{"compound": "PbSe3", "space_group": "P2_1/m", "system": "p-type carriers", "method": "HSE06 + SOC", "Seebeck coefficient at 300 K and a carrier concentration of 1e+18 cm⁻³ [uV/K]": 519, "Seebeck coefficient at 300 K and a carrier concentration of 1e+19 cm⁻³ [uV/K]": 324, "Seebeck coefficient at 300 K and a carrier concentration of 1e+20 cm⁻³ [uV/K]": 148, "Seebeck coefficient at 300 K and a carrier concentration of 1e+21 cm⁻³ [uV/K]": 41}
{"compound": "CuInSeS", "space_group": "Cc", "system": "P1 ordering, 67% unlike pairs", "method": "DFT-r2SCAN", "a [Å]": 8.010, "b-axis length [Å]": 8.006, "unit-cell edge length c [Å]": 6.962, "density ρ [g/cm^3]": 5.264, "avg. NN distance rNN [Å]": 2.381}